Calculations on Al4NPAs2 [I-4] with GFN1-xTB (tight binding) yield a unit cell volume of 298.0 Å³, a number of formula units Z of 2 and a volume per atom of 18.62 Å³.

Calculations on Fe3Mn2 [P4/mmm] with r2SCAN yield a cell volume of 128.0 Å³, a number of formula units Z of 2 and a volume per atom of 12.80 Å³.

Calculations on Sr2ZrNbO6 [P4/mmm] with LDA yield a volume of the conventional unit cell of 132.4 Å³, a number of atoms in the cell of 10 and a volume per atom of 13.24 Å³.

Calculations on sodium bismuth disulfide [R-3m] with PBEsol yield a unit cell volume (hexagonal axes, 12 atoms) of 281.4 Å³ and a volume per atom of 23.45 Å³.

Calculations on Rb5KF6 [C2/m] with PET-MAD-S 1.6+D3(BJ) (machine-learned potential) yield a cell volume (Z = 2) of 511.1 Å³.

Calculations on In2AuZr [P4/mmm] with OFR2 yield a volume of the conventional unit cell of 80.66 Å³ and a number of atoms in the cell of 4.

With HSE06, we obtain for AlIn3O6 [Ia-3] a unit-cell volume of 949.6 Å³, a number of formula units Z of 8 and a volume per atom of 11.87 Å³.

Calculations on GaY2I2 [P-3m1] with r2SCAN+rVV10 yield a volume of the unit cell (5 atoms) of 159.3 Å³.

With r2SCAN+rVV10, we obtain for Ga2SiF6 [Fm-3m] a unit cell volume of 510.1 Å³ and a number of formula units Z of 4.

Calculations on WIr2Te6 [C2/c] with r2SCAN+rVV10 yield a unit-cell volume of 1910 Å³ and a number of atoms in the cell of 72.

With PBE, we obtain for ordered PtGe0.5Si0.5 [Pmc21] a volume of the conventional unit cell of 129.2 Å³ and a number of atoms in the cell of 8.

With PBEsol, we obtain for SnHfS4 [Imma] a unit-cell volume of 546.5 Å³ and a number of atoms in the cell of 24.

Calculations on MoWSe4 [Pmma] with MACE-MPA-0+D3(BJ) (machine-learned potential) yield a unit cell volume of 247.2 Å³ and a number of formula units Z of 2.

Calculations on Al5RuMn4 [P4/m] with r2SCAN yield a cell volume V (10 atoms) of 138.6 Å³ and a volume per atom of 13.86 Å³.

With PET-OMat-S (machine-learned potential), we obtain for Au2PtCuLa2Ge4 [C222] a conventional cell volume of 405.0 Å³ and a number of formula units Z of 2.

Calculations on CuV2 [Fmmm] with r2SCAN+SOC yield a cell volume (12 atoms) of 151.2 Å³.

Calculations on NiCoFe [I4mm] with SevenNet-l3i5 (machine-learned potential) yield a cell volume V (Z = 2) of 65.49 Å³.

With r2SCAN, we obtain for ordered Cs0.75Rb0.25Hg [P1] a unit cell volume (8 atoms) of 378.8 Å³.

Calculations on magnesium thioindate [R-3m] with PET-OMat-S+D3(BJ) (machine-learned potential) yield a unit cell volume (hexagonal axes) of 494.9 Å³ and a number of atoms in the cell of 21.

Calculations on cristobalite-like germanium(IV) selenide [I-42d] with PET-OMat-S (machine-learned potential) yield a cell volume of 359.1 Å³ and a number of atoms in the cell of 12.

Calculations on FeK2CsF6 [F-43m] with r2SCAN+U yield a conventional cell volume of 710.8 Å³ and a number of atoms in the cell of 40.

Calculations on merenskyite (palladium ditelluride) with rSCAN yield a cell volume V of 75.62 Å³ and a number of atoms in the cell of 3.

With r2SCAN, we obtain for Ag6GeO8S [I41/amd] a volume of the unit cell of 891.5 Å³, a number of atoms in the cell of 64 and a volume per atom of 13.93 Å³.

With r2SCAN+rVV10, we obtain for BaNaBO3 [C2/m] a unit-cell volume (Z = 4) of 318.2 Å³.